DFT results

| Compound | Symmetry | Case | Functional | Remark | Result |
|---|---|---|---|---|---|
| β-digallium triselenide | - | - | r²SCAN | - | Frohlich binding (hole) 25 meV; Frohlich binding (electron) 12 meV |
| langasite Ba3Fe3NbO14Si2 | - | - | r2SCAN+U | - | electron density of states mass 8.9 m_e; effective density of conduction states at 300 K 6.6e+20 per cm³; distance to the next conduction band of its spin 0.00 eV; distance to the conduction bottom of the other spin 0.11 eV; hole mass 5.6 m_e; hole density of states mass 2.9 m_e |
| BaGa4Ir2Pd | R-3m | - | r²SCAN | - | absorption of a small sphere in water (400 to 700 nm) 22 μm²/μm³; absorption of a small sphere in water (700 to 1350 nm) 5.2 μm²/μm³ |
| KRbS | Pnma | hole-type charge carriers | r2SCAN with spin–orbit coupling | - | Seebeck coefficient at 300 K (doping 1e+18 per cm³) 653 μV/K; Seebeck coefficient at 300 K (doping 1e+19 per cm³) 455 μV/K; Seebeck coefficient at 300 K (doping 1e+20 per cm³) 265 μV/K; Seebeck coefficient at 300 K (doping 1e+21 per cm³) 116 μV/K |
| Ba2In3Ir2Sn | Cm | - | r²SCAN | - | interband ε2 (0.5 eV) 52; interband ε2 (0.75 eV) 43; interband ε2 (1 eV) 32; interband ε2 (1.25 eV) 24; interband ε2 (1.5 eV) 21; interband ε2 (2 eV) 12 |
| Ca3Ga4Ge4 | C2/m | - | r²SCAN | - | permittivity at 633 nm (ε1) 10; permittivity at 633 nm (ε2) 20 |
| As2BaSrZn | Cmc2_1 | conduction electrons | r2SCAN with spin–orbit coupling | The undoped crystal's own electrons and holes change the coefficient by 10 μV/K or more up to 10¹⁸ per cm³ at 900 K, and the second set's often at heavier doping and lower temperature too. Those values hang on the gap, and on giving electrons and holes the same relaxation time. r2SCAN usually makes a gap too narrow. HSE06 gives these bands a gap of 1.08 eV | Seebeck coefficient at 900 K (doping 1e+18 per cm³) -485 μV/K; Seebeck coefficient at 900 K (doping 1e+19 per cm³) -364 μV/K; Seebeck coefficient at 900 K (doping 1e+20 per cm³) -180 μV/K; Seebeck coefficient at 900 K (doping 1e+21 per cm³) -63 μV/K |
| barium digermanate | Cmce | hole-type charge carriers | HSE06 with spin–orbit coupling | - | highest power factor over relaxation time (300 K) 10 ×10¹⁰ W/(m K² s); highest power factor over relaxation time (600 K) 17 ×10¹⁰ W/(m K² s); highest power factor over relaxation time (900 K) 25 ×10¹⁰ W/(m K² s) |